Calculated properties

At the SevenNet-0 (machine-learned potential) level, Hf3In in P6_3/mmc, no. 194 shows a cell volume V (8 atoms) of 176.0 Å³. According to DFT (PBEsol), Cu2MnAl Heusler alloy in Fm-3m, no. 225 has a unit cell volume (Z = 4) of 199.4 Å³. At the DFT (PBEsol) level, cubic Rb3Bi shows a cell volume (Z = 4) of 706.9 Å³ and a volume per atom of 44.18 Å³. According to DFT (r2SCAN), Ni7Li3Cu2 in Pmm2, no. 25 has a unit-cell volume (Z = 1) of 130.9 Å³. At the DFT (r2SCAN) level, Ta2OsIr3Zn2 in P42/nnm shows a unit-cell volume of 237.4 Å³ and a number of atoms in the cell of 16. According to DFT (r2SCAN), PaN in Fm-3m has a cell volume (Z = 4) of 120.9 Å³. According to DFT (r2SCAN), NbRu3RhAl3 in Amm2, no. 38 has a unit cell volume (Z = 2) of 222.5 Å³. According to r2SCAN+D3, NaCeP2Se6 in P21/c has a unit cell volume (40 atoms) of 1005 Å³ and a volume per atom of 25.12 Å³. According to DFT (r2SCAN), La2NiInC in P4/mmm, no. 123 has a unit cell volume of 113.0 Å³ and a number of atoms in the cell of 5. At the r2SCAN+rVV10 level, AgAsSe2 in R3m, no. 160 shows a volume of the conventional unit cell (hexagonal axes) of 277.9 Å³ and a number of atoms in the cell of 12. At the DFT (r2SCAN) level, Ca2GaSi in P2_1/m, no. 11 shows a cell volume V (8 atoms) of 200.1 Å³. At the PBE+D3 level, beta-Ti3Au in Pm-3n, no. 223 shows a volume of the unit cell (Z = 2) of 127.4 Å³. According to MS2, Cd2In3MnS8 in R-3m, no. 166 has a unit cell volume (hexagonal axes, 42 atoms) of 935.9 Å³. According to DFT (PBE), PuPdB2 in Pnma, no. 62 has a conventional cell volume (16 atoms) of 213.8 Å³. At the r2SCAN+rVV10 level, tin(IV) oxide (SnO2) in I-43m, no. 217 shows a cell volume V (Z = 12) of 997.9 Å³. At the r2SCAN+rVV10 level, ordered In0.5Al0.5S in I4/mcm, no. 140 shows a conventional cell volume of 357.4 Å³ and a number of atoms in the cell of 16. At the DFT (LDA) level, RuAl2 in P4/mmm shows a volume of the unit cell of 48.55 Å³, a number of atoms in the cell of 3 and a volume per atom of 16.18 Å³. At the MACE-MPA-0 (machine-learned potential) level, D022 TiAl3 in I4/mmm shows a unit cell volume of 124.6 Å³ and a number of formula units Z of 2. According to MACE-MPA-0 (machine-learned potential), Ga4N2PAs in R3m, no. 160 has a cell volume V (hexagonal axes, 24 atoms) of 401.8 Å³. At the DFT (PBEsol) level, wurtzite magnesium telluride in P6_3mc, no. 186 shows a unit cell volume (Z = 2) of 133.6 Å³. At the hybrid DFT (HSE06) level, Sr5NbN5 in Pbcm shows a unit-cell volume of 836.9 Å³ and a number of formula units Z of 4. At the DFT (r2SCAN) level, Ir2Ga3 in Pbcn, no. 60 shows a unit cell volume of 622.0 Å³ and a number of atoms in the cell of 40. According to DFT (r2SCAN), Ca2Pd9B6 in P6/mmm, no. 191 has a cell volume of 247.0 Å³ and a number of formula units Z of 1. According to PET-MAD-S 1.6 (machine-learned potential), BaWS4 in I4_1/a, no. 88 has a conventional cell volume of 687.2 Å³ and a number of formula units Z of 4. At the DFT (PBEsol) level, ordered CsCl0.2I0.8 in Immm, no. 71 shows a unit cell volume of 1053 Å³, a number of atoms in the cell of 20 and a volume per atom of 52.63 Å³. At the DFT (r2SCAN) level, double perovskite La2ZnPtO6 shows a cell volume V (20 atoms) of 252.7 Å³ and a volume per atom of 12.63 Å³. At the r2SCAN+rVV10 level, LiYTeS in P3m1, no. 156 shows a cell volume V (4 atoms) of 104.4 Å³. According to MACE-MPA-0 (machine-learned potential), AuAg7InSn in Pm, no. 6 has a cell volume (Z = 1) of 195.9 Å³. At the r2SCAN+rVV10 level, SrTe2 in I4/mcm shows a volume of the unit cell of 413.5 Å³, a number of formula units Z of 4 and a volume per atom of 34.46 Å³. According to vdW-DF3-opt1, Ti2GeC in R-3m, no. 166 has a conventional cell volume (hexagonal axes, 12 atoms) of 158.4 Å³ and a volume per atom of 13.20 Å³. At the r2SCAN+rVV10 level, CH8BeF4LiNO in P21/c shows a unit cell volume (68 atoms) of 560.3 Å³. According to PET-OMat-S (machine-learned potential), dizirconium carbide (Zr2C) in P-31m, no. 162 has a unit cell volume (Z = 3) of 152.5 Å³ and a volume per atom of 16.95 Å³.